Simulation summary

O10SbTaV2 (P4) was studied in SevenNet-l3i5 (machine-learned potential) (remark: doubtful), where its unit cell volume (Z = 1) equals 189.9 Å³ and its volume per atom equals 13.57 Å³.
Heusler Ni2SnTi was studied in B3LYP, where its unit cell volume equals 230.7 Å³ and its number of atoms in the cell equals 16.
the Li-Th-Rh-Sn compound LiThRhSn (F-43m) was studied in DFT (r2SCAN), where its unit cell volume equals 319.0 Å³ and its number of formula units Z equals 4.
Within HISS, Ti3Ag (Pm-3n) is found to have a unit cell volume (8 atoms) of 133.0 Å³.
Within PET-OMAD-S (machine-learned potential), the Ag-Hg compound Ag2Hg (P63/mmc) is found to have a unit cell volume (6 atoms) of 109.3 Å³ and a volume per atom of 18.22 Å³.
Mg3NiRh2Sn3 (P-62m) was studied in DFT (r2SCAN), where its unit cell volume (Z = 1) equals 158.0 Å³.
strontium arsenide (P-3m1) was studied in PET-MAD-S 1.6 (machine-learned potential) (remark: doubtful: it relaxed to a cell whose proportions differ from the given one's by over 8%), where its unit cell volume equals 168.3 Å³ and its number of formula units Z equals 1.
Within PET-MAD-S 1.6 (machine-learned potential), cadmium thiogallate (CdGa2S4) is found to have a unit cell volume (Z = 2) of 319.6 Å³ and a volume per atom of 22.83 Å³.
the Mo-Ag-Cu-Al compound Mo2Ag2CuAl3 (P4mm) was studied in hybrid DFT (HSE06), where its unit cell volume equals 121.5 Å³, its number of atoms in the cell equals 8 and its volume per atom equals 15.19 Å³.
sodium orthoantimonate (P2/c) was studied in r2SCANh, where its unit cell volume equals 192.2 Å³, its number of atoms in the cell equals 16 and its volume per atom equals 12.01 Å³.
Cd3Cl3Sb (Pm) was studied in hybrid DFT (HSE06), where its unit cell volume equals 251.2 Å³, its number of atoms in the cell equals 7 and its volume per atom equals 35.89 Å³.
Within PET-OMAD-S (machine-learned potential), lutetium titanium nitride (LuTiN2) (P4/mmm) is found to have a unit cell volume (Z = 1) of 43.50 Å³.